| formula | space group | system | method | result |
|---|---|---|---|---|
| LaCF | C2/m | (100) slab, terminated by La over F and, on the other side, terminated by C over C | r2SCAN | mean surface excess energy per unit area 1.16 J m⁻²; mean direction-averaged surface stress (tensile positive) -0.2 N/m |
| Y3GaSi3 | Imm2 | - | r2SCAN | volume-normalized absorption cross section of a small nanosphere in water (400–700 nm) 14 μm²/μm³; volume-normalized absorption cross section of a small nanosphere in water (700–1350 nm) 6.1 μm²/μm³ |